First-principles data

HSEsol predicts that BaBeGe2Te6 (P1) has a volume of the unit cell (10 atoms) of 314.6 Å³.
DFT (PBEsol) predicts that VAlFe2 (F222) (remark: doubtful) has a cell volume of 186.0 Å³, a number of formula units Z of 4 and a volume per atom of 11.62 Å³.
EAM (force field) predicts that PdNi (C2/m) has a unit-cell volume of 105.0 Å³, a number of formula units Z of 4 and a volume per atom of 13.12 Å³.
rVV10 gives Ta2CdCl6 (C2/m) a unit-cell volume of 433.6 Å³ and a number of atoms in the cell of 18.
MACE-MPA-0 (machine-learned potential) gives Cd3In2GeO8 (Cm) a cell volume V of 398.0 Å³ and a number of atoms in the cell of 28.
DFT (PBE) predicts that Sc3AlSi (Pm-3m) has a unit cell volume of 122.8 Å³ and a number of formula units Z of 1.
SevenNet-l3i5+D3(BJ) (machine-learned potential) gives ordered Mg0.5Zn0.5O (P3m1) a volume of the conventional unit cell (4 atoms) of 48.13 Å³.
DFT (PBEsol) predicts that Hf2CoSi2 (C2/m) has a unit-cell volume of 303.2 Å³ and a number of formula units Z of 4.
DFT (PBEsol) gives ordered Hg0.6Zn0.4Te (R3m) a volume of the unit cell (hexagonal axes) of 957.4 Å³, a number of atoms in the cell of 30 and a volume per atom of 31.91 Å³.
r2SCAN+rVV10 gives Li4Mg2Al5H5 (R-3m) a conventional cell volume (hexagonal axes) of 569.8 Å³, a number of formula units Z of 3 and a volume per atom of 11.87 Å³.
MACE-MPA-0 (machine-learned potential) gives MoPt2Ni (P4/mmm) a unit-cell volume of 58.24 Å³ and a number of atoms in the cell of 4.
HISS gives PbMgC2O6 (R-3) a conventional cell volume (hexagonal axes) of 347.9 Å³ and a number of atoms in the cell of 30.